Simulation summary

According to r2SCAN meta-GGA, La2Ni2Ga (Immm) has a plasma frequency of 3.46 eV, an rms band velocity at the Fermi level of 3.66 ×10⁵ m/s, a ρ0 × λ of 15.8 ×10⁻¹⁶ Ω m², a lowest plasma frequency ωp of 3.37 eV, a maximum plasma energy ħω_p of 3.52 eV and a resistivity × MFP along the best axis of 14.1 ×10⁻¹⁶ Ω m².
According to r2SCAN meta-GGA, Pd3Au2In3 (P63/mcm) has a ρλ product along the least favorable axis of 15.2 ×10⁻¹⁶ Ω m².
At the r2SCAN+rVV10 level, C14H12ClN5 (P-1) shows a bulk-to-shear modulus ratio of 1.82, a compressional wave velocity of 3.90 km s⁻¹, a shear sound velocity of 2.20 km s⁻¹, an average speed of sound of 2.45 km s⁻¹, a Debye characteristic temperature of 338 K and a lower limit of lattice thermal conductivity of 0.99 W m⁻¹ K⁻¹.
According to r2SCAN with HSE06 band edges, Cl_O in brannerite cadmium metavanadate (crystallographic site 4i, (x, y, z) = (0.33, 0, 0.87)) (remark: further charges may be stable) has a ZPL (h⁺ capture at q = 0) of 2.36 eV, a lattice relaxation energy for hole capture by the 0 charge state of 0.42 eV, a mean phonon energy of the q → q + 1 hole-capture transition with q = 0 of 90 meV, a lower limit on the Huang–Rhys factor for hole capture by a center of charge 0 of 4.6, a classical barrier for nonradiative hole capture in charge state 0 of 2.27 eV and a PL band maximum ħω_max for radiative capture of a VBM hole in charge state 0 of 1.94 eV.
At the r2SCAN+rVV10 level, KNa2YCl6 (R3) shows a ΔE(VB1–VB2) of 0.00 eV.
At the r2SCAN+rVV10 with HSE06 band edges level, F-43m CuCl (110) on top of F-43m SiGe (110) (remark: this method missed its lab check) shows a valence band offset ΔEv (positive if lower in the substrate) of -2.21 eV.
At the r2SCAN+U level, La3Cr2AmV2O12 (P2) shows an electron effective mass mn* (density of states) of 14 m0, a NC (300 K) of 1.4e+21 per cm³, a ΔE to next CB (same spin) of 0.52 eV, a hole effective mass of 9.3 m0, a density of states effective mass of holes of 9.3 m0 and a valence-band effective DOS at 300 K of 7.1e+20 per cm³.
According to r2SCAN+U+rVV10, olivine MgNiSiO4 has a rigidity modulus of 86 GPa and an E of 218 GPa.
At the HSE06 hybrid DFT level, Ta7Cr (Cmmm) shows a volume per atom of 17.4 Å³ per atom.
According to G₀W₀@r2SCAN, with spin-orbit coupling where it matters, at 300 K, vanadium pentoxide (P4/nmm) has an n-type DOS effective mass md* at the G₀W₀ level of 4.47 m0.
According to r2SCAN meta-GGA, Pd2Pt3Zn (Fddd) has a Vzz(Pd) of -1.23 ×10²¹ V/m², an EFG asymmetry parameter η at the Pd site of 0.45, a magnitude of the Pd quadrupole coupling constant of 19.6 MHz, a highest NQR transition frequency for Pd of 5.67 MHz, a Vzz(Zn) of 0.96 ×10²¹ V/m² and an EFG asymmetry parameter η at the Zn site of 0.38.
At the r2SCAN meta-GGA level, SrCa2S3 (P-3m1) shows a magnitude of the Ca quadrupole coupling constant of 0.255 MHz and a highest NQR transition frequency for Ca of 0.055 MHz.